First-principles data

According to DFT (PBE), dichromium pentafluoride (Fmmm, orthorhombic) has a unit cell volume of 917.8 Å³ and a number of formula units Z of 8.
At the DFT (r2SCAN) level, Au3Cd (Fm-3m) shows a unit cell volume (16 atoms) of 291.6 Å³ and a volume per atom of 18.22 Å³.
At the DFT (r2SCAN) level, lithium aluminum disulfide (Pna21, orthorhombic) shows a cell volume of 317.6 Å³ and a number of formula units Z of 4.
At the PBE+D3(BJ) level, diantimony tritelluride (R-3m, rhombohedral) shows a unit cell volume (hexagonal axes, Z = 3) of 471.7 Å³.
At the HSE06+D3 level, Bi2In3SbTe9 (Cm, monoclinic) shows a cell volume V of 978.8 Å³ and a number of atoms in the cell of 30.
At the PET-MAD-S 1.6 (machine-learned potential) level, TiTaSi2 (Pmmm, orthorhombic) shows a unit cell volume of 60.13 Å³ and a number of formula units Z of 1.
At the AM05 level, Ti4Mo3Ir (Pmmm, orthorhombic) shows a unit cell volume of 119.7 Å³ and a number of atoms in the cell of 8.
According to DFT (PBE), MgPbGe2N4 (Cm, monoclinic) has a cell volume of 229.9 Å³ and a number of formula units Z of 2.
At the DFT (PBE) level, SnSiGeO6 (P1, triclinic) shows a cell volume of 137.1 Å³ and a number of formula units Z of 1.
According to revPBE+D3(BJ), RbAlGeO4 (P63, hexagonal) has a unit cell volume (Z = 2) of 227.1 Å³.
At the DFT (r2SCAN) level, RbPaSe3 (Pnma, orthorhombic) shows a unit cell volume of 656.4 Å³ and a number of formula units Z of 4.
According to DFT (PBEsol), MgScCu4 (F-43m, cubic) has a conventional cell volume of 337.8 Å³ and a number of atoms in the cell of 24.
At the DFT (r2SCAN) level, Sc2InCu3O6 (C2/m, monoclinic) shows a volume of the conventional unit cell of 313.5 Å³, a number of formula units Z of 2 and a volume per atom of 13.06 Å³.
According to GFN1-xTB (tight binding), SnSiGe2 (Cm, monoclinic) has a unit cell volume of 608.7 Å³, a number of formula units Z of 6 and a volume per atom of 25.36 Å³.
At the r2SCAN+U level, V5O8 (C2/m, monoclinic) shows a cell volume V (Z = 2) of 276.4 Å³.
At the MACE-MPA-0 (machine-learned potential) level, β-Cu2P2O7 (C2/m) shows a unit cell volume of 260.7 Å³, a number of formula units Z of 2 and a volume per atom of 11.85 Å³.
According to r2SCAN+U, Cu2NiF6 (C2/c) has a unit cell volume of 410.4 Å³ and a number of atoms in the cell of 36.
At the hybrid DFT (HSE06) level, Ta2MoN3 (R32) shows a unit cell volume (hexagonal axes) of 187.4 Å³ and a number of atoms in the cell of 18.
At the MACE-MPA-0 (machine-learned potential) level, Ba2YCu5S6 (C2/m, monoclinic) shows a volume of the unit cell (28 atoms) of 580.4 Å³ and a volume per atom of 20.73 Å³.
At the DFT (r2SCAN) level, Sc2YAlN4 (P4mm, tetragonal) shows a unit cell volume of 94.26 Å³, a number of atoms in the cell of 8 and a volume per atom of 11.78 Å³.
At the DFT (PBE) level, Hf3ZrCN3 (R3m, rhombohedral) shows a unit cell volume (hexagonal axes) of 289.8 Å³ and a number of formula units Z of 3.
According to DFT (r2SCAN), ScMn2B4 (Immm, orthorhombic) has a conventional cell volume of 128.7 Å³, a number of formula units Z of 2 and a volume per atom of 9.190 Å³.
At the SevenNet-l3i5 (machine-learned potential) level, Ag6GaSb (Pmm2, orthorhombic) shows a cell volume V of 151.2 Å³ and a number of formula units Z of 1.
At the DFT (PBEsol) level, CsCeCdSe3 (Cmcm) shows a unit cell volume of 772.8 Å³ and a number of atoms in the cell of 24.